First-principles data

| formula | space group | system | theory | result | lab value |
|---|---|---|---|---|---|
| Hf2Ta5Ga | P4/mmm | - | PET-OMat, harmonic, on a structure that the potential relaxed and DFT didn't | edge ratio ν_high/ν_low of the lowest-lying vibrational band gap predicted by an ML potential (1 for a gapless spectrum) 1; MLIP zero-point energy E_ZPE 21.0 meV atom⁻¹; S_vib (298 K, MLIP) 336.8 J/(mol K) | - |
| NaHg2ScO4 | C2/m | - | PET-MAD, harmonic (on a structure that the potential relaxed and DFT didn't) | edge ratio ν_high/ν_low of the lowest-lying vibrational band gap predicted by an ML potential (1 for a gapless spectrum) 1.27; MLIP zero-point energy E_ZPE 53.2 meV atom⁻¹; S_vib (298 K, MLIP) 209.6 J/(mol K); constant-volume heat capacity CV at 298 K (MLIP, harmonic approximation) 164.8 J/(mol K) | - |
| OsBeGe | I4mm | element: Ge | a learned potential, harmonic, on a structure that the potential relaxed and DFT didn't | edge ratio ν_high/ν_low of the lowest-lying vibrational band gap predicted by an ML potential (1 for a gapless spectrum) 1.32; MLIP zero-point energy E_ZPE 50.3 meV atom⁻¹; S_vib (298 K, MLIP) 70.5 J/(mol K); average vibrational frequency of Ge from a machine-learning potential 215 cm-1; √⟨u²⟩ per Cartesian direction for Ge at T = 298 K (machine-learned force field) 0.056 angstrom | - |
| Rb3AgPdO4 | Cmcm | - | a learned potential, harmonic, on a structure that the potential relaxed and DFT didn't | edge ratio ν_high/ν_low of the lowest-lying vibrational band gap predicted by an ML potential (1 for a gapless spectrum) 1.06; MLIP zero-point energy E_ZPE 46.9 meV atom⁻¹; S_vib (298 K, MLIP) 270.0 J/(mol K) | - |
| Li6PbSi | P4/mmm | element: Li | PET-MAD, harmonic (on a structure that the potential relaxed and DFT didn't) | edge ratio ν_high/ν_low of the lowest-lying vibrational band gap predicted by an ML potential (1 for a gapless spectrum) 1; MLIP zero-point energy E_ZPE 46.9 meV atom⁻¹; S_vib (298 K, MLIP) 208.8 J/(mol K); constant-volume heat capacity CV at 298 K (MLIP, harmonic approximation) 173.6 J/(mol K); average vibrational frequency of Li from a machine-learning potential 298 cm-1; √⟨u²⟩ per Cartesian direction for Li at T = 298 K (machine-learned force field) 0.156 angstrom | - |
| Zr6RuPb2 | P-62m | element: Ru | a learned potential, harmonic, on a structure that the potential relaxed and DFT didn't | edge ratio ν_high/ν_low of the lowest-lying vibrational band gap predicted by an ML potential (1 for a gapless spectrum) 1; MLIP zero-point energy E_ZPE 24.0 meV atom⁻¹; S_vib (298 K, MLIP) 351.9 J/(mol K); average vibrational frequency of Ru from a machine-learning potential 123 cm-1; √⟨u²⟩ per Cartesian direction for Ru at T = 298 K (machine-learned force field) 0.094 angstrom | - |
| ZrTi4Tc3 | P4/mmm | - | a learned potential, harmonic, on a structure that the potential relaxed and DFT didn't | edge ratio ν_high/ν_low of the lowest-lying vibrational band gap predicted by an ML potential (1 for a gapless spectrum) 1; MLIP zero-point energy E_ZPE 34.4 meV atom⁻¹; S_vib (298 K, MLIP) 239.2 J/(mol K) | - |
| layered perovskite strontium orthotitanate (Sr2TiO4) | - | - | a learned potential, harmonic, on a structure that the potential relaxed and DFT didn't | edge ratio ν_high/ν_low of the lowest-lying vibrational band gap predicted by an ML potential (1 for a gapless spectrum) 1; MLIP zero-point energy E_ZPE 57.1 meV atom⁻¹; S_vib (298 K, MLIP) 156.1 J/(mol K) | standard entropy 163.72 J/(mol K) (298 K) |
| Ac2Ni2Cl | P-6m2 | element: Cl | PET-MAD, harmonic (on a structure that the potential relaxed and DFT didn't) | edge ratio ν_high/ν_low of the lowest-lying vibrational band gap predicted by an ML potential (1 for a gapless spectrum) 1; MLIP zero-point energy E_ZPE 18.6 meV atom⁻¹; S_vib (298 K, MLIP) 231.0 J/(mol K); constant-volume heat capacity CV at 298 K (MLIP, harmonic approximation) 122.0 J/(mol K); average vibrational frequency of Cl from a machine-learning potential 92 cm-1; √⟨u²⟩ per Cartesian direction for Cl at T = 298 K (machine-learned force field) 0.179 angstrom | - |
| Hf6RuSn2 | P-62m | element: Sn | a learned potential, harmonic, on a structure that the potential relaxed and DFT didn't | edge ratio ν_high/ν_low of the lowest-lying vibrational band gap predicted by an ML potential (1 for a gapless spectrum) 1; MLIP zero-point energy E_ZPE 21.9 meV atom⁻¹; S_vib (298 K, MLIP) 371.7 J/(mol K); average vibrational frequency of Sn from a machine-learning potential 139 cm-1; √⟨u²⟩ per Cartesian direction for Sn at T = 298 K (machine-learned force field) 0.078 angstrom | - |
| CsCdP | P6_3/mmc | - | a learned potential, harmonic, on a structure that the potential relaxed and DFT didn't | edge ratio ν_high/ν_low of the lowest-lying vibrational band gap predicted by an ML potential (1 for a gapless spectrum) 1.97; MLIP zero-point energy E_ZPE 23.5 meV atom⁻¹; S_vib (298 K, MLIP) 133.2 J/(mol K) | - |
| Tl8Co3Cl14 | C2 | - | a learned potential, harmonic, on a structure that the potential relaxed and DFT didn't | edge ratio ν_high/ν_low of the lowest-lying vibrational band gap predicted by an ML potential (1 for a gapless spectrum) 1.34; MLIP zero-point energy E_ZPE 21.2 meV atom⁻¹; S_vib (298 K, MLIP) 1190 J/(mol K) | - |
| NaAlSiO4 | I-4 | - | a learned potential, harmonic, on a structure that the potential relaxed and DFT didn't | edge ratio ν_high/ν_low of the lowest-lying vibrational band gap predicted by an ML potential (1 for a gapless spectrum) 1.02; MLIP zero-point energy E_ZPE 88.9 meV atom⁻¹; S_vib (298 K, MLIP) 117.6 J/(mol K) | NaAlSiO4 (nepheline, P63): standard entropy 124.3 J/(mol K) (298 K) |
| Sc2SnSe4 | Pnma | - | a learned potential, harmonic, on a structure that the potential relaxed and DFT didn't | edge ratio ν_high/ν_low of the lowest-lying vibrational band gap predicted by an ML potential (1 for a gapless spectrum) 1; MLIP zero-point energy E_ZPE 27.4 meV atom⁻¹; S_vib (298 K, MLIP) 261.8 J/(mol K) | - |
| IrSbS | Pmn2_1 | element: Sb | a learned potential, harmonic, on a structure that the potential relaxed and DFT didn't | edge ratio ν_high/ν_low of the lowest-lying vibrational band gap predicted by an ML potential (1 for a gapless spectrum) 1.06; MLIP zero-point energy E_ZPE 40.5 meV atom⁻¹; S_vib (298 K, MLIP) 83.1 J/(mol K); average vibrational frequency of Sb from a machine-learning potential 183 cm-1; √⟨u²⟩ per Cartesian direction for Sb at T = 298 K (machine-learned force field) 0.058 angstrom | - |
| FeAsO4 (ferric arsenate) | I4_1md | - | a learned potential, harmonic, on a structure that the potential relaxed and DFT didn't | edge ratio ν_high/ν_low of the lowest-lying vibrational band gap predicted by an ML potential (1 for a gapless spectrum) 1.05; MLIP zero-point energy E_ZPE 80.2 meV atom⁻¹; S_vib (298 K, MLIP) 88.8 J/(mol K) | FeAsO4 (phase not stated): standard entropy 161.54 J/(mol K) (298 K) |
| ordered Sn0.5Si0.5F3 | P3 | - | a learned potential, harmonic, on a structure that the potential relaxed and DFT didn't | edge ratio ν_high/ν_low of the lowest-lying vibrational band gap predicted by an ML potential (1 for a gapless spectrum) 1.14; MLIP zero-point energy E_ZPE 63.2 meV atom⁻¹; S_vib (298 K, MLIP) 95.6 J/(mol K) | - |
| N2S3Cl2 (thiodithiazyl dichloride) | P2_1 | - | a learned potential, harmonic, on a structure that the potential relaxed and DFT didn't | edge ratio ν_high/ν_low of the lowest-lying vibrational band gap predicted by an ML potential (1 for a gapless spectrum) 1.11; MLIP zero-point energy E_ZPE 63.0 meV atom⁻¹; S_vib (298 K, MLIP) 196.0 J/(mol K) | - |
| NpOSe | P4/nmm | - | PET-OMat, harmonic, on a structure that the potential relaxed and DFT didn't | edge ratio ν_high/ν_low of the lowest-lying vibrational band gap predicted by an ML potential (1 for a gapless spectrum) 1.36; MLIP zero-point energy E_ZPE 35.1 meV atom⁻¹; S_vib (298 K, MLIP) 100.2 J/(mol K) | - |
| KMg4B3O9 | P2/c | - | a learned potential, harmonic, on a structure that the potential relaxed and DFT didn't | edge ratio ν_high/ν_low of the lowest-lying vibrational band gap predicted by an ML potential (1 for a gapless spectrum) 1.04; MLIP zero-point energy E_ZPE 96.5 meV atom⁻¹; S_vib (298 K, MLIP) 282 J/(mol K) | - |
| KGa3O5 | R32 | - | PET-MAD, harmonic (on a structure that the potential relaxed and DFT didn't) | edge ratio ν_high/ν_low of the lowest-lying vibrational band gap predicted by an ML potential (1 for a gapless spectrum) 1.01; MLIP zero-point energy E_ZPE 65.3 meV atom⁻¹; S_vib (298 K, MLIP) 171.9 J/(mol K); constant-volume heat capacity CV at 298 K (MLIP, harmonic approximation) 173.7 J/(mol K) | - |
| HfTa2SnH2 | P4_2/mmc | element: H | a learned potential, harmonic, on a structure that the potential relaxed and DFT didn't | edge ratio ν_high/ν_low of the lowest-lying vibrational band gap predicted by an ML potential (1 for a gapless spectrum) 4.46; MLIP zero-point energy E_ZPE 97.9 meV atom⁻¹; S_vib (298 K, MLIP) 157.2 J/(mol K); average vibrational frequency of H from a machine-learning potential 1321 cm-1; √⟨u²⟩ per Cartesian direction for H at T = 298 K (machine-learned force field) 0.124 angstrom | - |
| Th3Ir3Pd2 | Cmcm | - | PET-MAD, harmonic (on a structure that the potential relaxed and DFT didn't) | edge ratio ν_high/ν_low of the lowest-lying vibrational band gap predicted by an ML potential (1 for a gapless spectrum) 1; MLIP zero-point energy E_ZPE 18.6 meV atom⁻¹; S_vib (298 K, MLIP) 361.6 J/(mol K); constant-volume heat capacity CV at 298 K (MLIP, harmonic approximation) 195.2 J/(mol K) | - |
| K2Pb2Se3 | R3 | - | a learned potential, harmonic, on a structure that the potential relaxed and DFT didn't | edge ratio ν_high/ν_low of the lowest-lying vibrational band gap predicted by an ML potential (1 for a gapless spectrum) 1; MLIP zero-point energy E_ZPE 18.4 meV atom⁻¹; S_vib (298 K, MLIP) 329.0 J/(mol K) | - |